Calculated properties

When CaMnF4 (P4/nbm) is calculated with r2SCAN+U, the energy above hull is 13 meV/atom and the density is 3.69 g/cm³.